{"compound": "NiTi2V3", "space_group": "R-3m", "method": "DFT-r2SCAN", "Drude plasma frequency [eV]": 3.13, "root-mean-square Fermi velocity [×10⁵ m/s]": 2.47, "figure of merit ρ0λ [×10⁻¹⁶ Ω m²]": 13.5, "lowest free-carrier plasma energy [eV]": 2.62, "largest principal value of ωp [eV]": 3.36, "resistivity scaling figure of merit ρλ for the best axis [×10⁻¹⁶ Ω m²]": 12.1}
{"compound": "Cr2NpSe6Tl3", "space_group": "C2/m", "method": "r2SCAN+rVV10", "Drude plasma frequency [eV]": 0.67, "root-mean-square Fermi velocity [×10⁵ m/s]": 1.61, "figure of merit ρ0λ [×10⁻¹⁶ Ω m²]": 200, "lowest free-carrier plasma energy [eV]": 0.59, "largest principal value of ωp [eV]": 0.79, "resistivity scaling figure of merit ρλ for the best axis [×10⁻¹⁶ Ω m²]": 159}
{"compound": "IrLa4Sn3", "space_group": "Pmm2", "method": "DFT-r2SCAN", "Drude plasma frequency [eV]": 2.31, "root-mean-square Fermi velocity [×10⁵ m/s]": 2.83, "figure of merit ρ0λ [×10⁻¹⁶ Ω m²]": 28.4, "lowest free-carrier plasma energy [eV]": 2.00, "largest principal value of ωp [eV]": 2.77, "resistivity scaling figure of merit ρλ for the best axis [×10⁻¹⁶ Ω m²]": 22.6}
{"compound": "AuBNb", "space_group": "Cmcm", "method": "DFT-r2SCAN", "Drude plasma frequency [eV]": 4.86, "root-mean-square Fermi velocity [×10⁵ m/s]": 6.12, "figure of merit ρ0λ [×10⁻¹⁶ Ω m²]": 14.1, "lowest free-carrier plasma energy [eV]": 3.50, "largest principal value of ωp [eV]": 5.82, "resistivity scaling figure of merit ρλ for the best axis [×10⁻¹⁶ Ω m²]": 10.4}
{"compound": "C2In3Y9", "space_group": "P-3m1", "method": "DFT-r2SCAN", "Drude plasma frequency [eV]": 1.97, "root-mean-square Fermi velocity [×10⁵ m/s]": 2.77, "figure of merit ρ0λ [×10⁻¹⁶ Ω m²]": 37.4, "lowest free-carrier plasma energy [eV]": 1.48, "largest principal value of ωp [eV]": 2.17, "resistivity scaling figure of merit ρλ for the best axis [×10⁻¹⁶ Ω m²]": 30.0}
{"compound": "CuPtRh6", "space_group": "C2/m", "method": "DFT-r2SCAN", "Drude plasma frequency [eV]": 4.12, "root-mean-square Fermi velocity [×10⁵ m/s]": 2.75, "figure of merit ρ0λ [×10⁻¹⁶ Ω m²]": 8.95, "lowest free-carrier plasma energy [eV]": 3.74, "largest principal value of ωp [eV]": 4.34, "resistivity scaling figure of merit ρλ for the best axis [×10⁻¹⁶ Ω m²]": 8.29}
{"compound": "Mo4PdZr9", "space_group": "P63/mmc", "method": "DFT-r2SCAN", "Drude plasma frequency [eV]": 2.12, "root-mean-square Fermi velocity [×10⁵ m/s]": 1.83, "figure of merit ρ0λ [×10⁻¹⁶ Ω m²]": 21.8, "lowest free-carrier plasma energy [eV]": 2.10, "largest principal value of ωp [eV]": 2.13, "resistivity scaling figure of merit ρλ for the best axis [×10⁻¹⁶ Ω m²]": 21.0}
{"compound": "AuBaGaMg2", "space_group": "I4mm", "method": "DFT-r2SCAN", "Drude plasma frequency [eV]": 3.99, "root-mean-square Fermi velocity [×10⁵ m/s]": 4.66, "figure of merit ρ0λ [×10⁻¹⁶ Ω m²]": 17.2, "lowest free-carrier plasma energy [eV]": 3.54, "largest principal value of ωp [eV]": 4.76, "resistivity scaling figure of merit ρλ for the best axis [×10⁻¹⁶ Ω m²]": 16.1}
{"compound": "BaMg6Sn6", "space_group": "Immm", "method": "DFT-r2SCAN", "Drude plasma frequency [eV]": 3.95, "root-mean-square Fermi velocity [×10⁵ m/s]": 5.89, "figure of merit ρ0λ [×10⁻¹⁶ Ω m²]": 20.1, "lowest free-carrier plasma energy [eV]": 2.90, "largest principal value of ωp [eV]": 4.72, "resistivity scaling figure of merit ρλ for the best axis [×10⁻¹⁶ Ω m²]": 14.5}
{"compound": "GaLaZr", "space_group": "P4/nmm", "method": "DFT-r2SCAN", "Drude plasma frequency [eV]": 2.64, "root-mean-square Fermi velocity [×10⁵ m/s]": 2.70, "figure of merit ρ0λ [×10⁻¹⁶ Ω m²]": 22.7, "lowest free-carrier plasma energy [eV]": 1.91, "largest principal value of ωp [eV]": 2.93, "resistivity scaling figure of merit ρλ for the best axis [×10⁻¹⁶ Ω m²]": 19.5}
{"compound": "Ba3Lu2O7", "space_group": "I4/mmm", "method": "DFT-r2SCAN", "Drude plasma frequency [eV]": 2.08, "root-mean-square Fermi velocity [×10⁵ m/s]": 3.20, "figure of merit ρ0λ [×10⁻¹⁶ Ω m²]": 42.6, "lowest free-carrier plasma energy [eV]": 0.45, "largest principal value of ωp [eV]": 2.52, "resistivity scaling figure of merit ρλ for the best axis [×10⁻¹⁶ Ω m²]": 30.0}
{"compound": "GaPdZr6", "space_group": "Pm-3", "method": "DFT-r2SCAN", "Drude plasma frequency [eV]": 3.37, "root-mean-square Fermi velocity [×10⁵ m/s]": 2.77, "figure of merit ρ0λ [×10⁻¹⁶ Ω m²]": 13.7, "degree of spin polarization of the current [%]": 2}
{"compound": "Au3CuGa", "space_group": "P-1", "method": "DFT-r2SCAN", "Drude plasma frequency [eV]": 7.08, "root-mean-square Fermi velocity [×10⁵ m/s]": 10.3, "figure of merit ρ0λ [×10⁻¹⁶ Ω m²]": 10.5, "lowest free-carrier plasma energy [eV]": 5.89, "largest principal value of ωp [eV]": 7.83, "resistivity scaling figure of merit ρλ for the best axis [×10⁻¹⁶ Ω m²]": 8.58}
{"compound": "FeGe2Sc2", "space_group": "Pbam", "method": "DFT-r2SCAN", "Drude plasma frequency [eV]": 2.49, "root-mean-square Fermi velocity [×10⁵ m/s]": 3.07, "figure of merit ρ0λ [×10⁻¹⁶ Ω m²]": 25.8, "lowest free-carrier plasma energy [eV]": 2.35, "largest principal value of ωp [eV]": 2.58, "resistivity scaling figure of merit ρλ for the best axis [×10⁻¹⁶ Ω m²]": 24.5}
{"compound": "BaPt6Sb4", "space_group": "I-42m", "method": "DFT-r2SCAN", "Drude plasma frequency [eV]": 3.31, "root-mean-square Fermi velocity [×10⁵ m/s]": 4.69, "figure of merit ρ0λ [×10⁻¹⁶ Ω m²]": 22.8, "lowest free-carrier plasma energy [eV]": 3.10, "largest principal value of ωp [eV]": 3.69, "resistivity scaling figure of merit ρλ for the best axis [×10⁻¹⁶ Ω m²]": 19.0}
{"compound": "Pd2PtAu", "space_group": "R3m", "method": "DFT-r2SCAN", "Drude plasma frequency [eV]": 5.49, "root-mean-square Fermi velocity [×10⁵ m/s]": 4.02, "figure of merit ρ0λ [×10⁻¹⁶ Ω m²]": 8.25, "lowest free-carrier plasma energy [eV]": 3.76, "largest principal value of ωp [eV]": 6.18, "resistivity scaling figure of merit ρλ for the best axis [×10⁻¹⁶ Ω m²]": 6.54}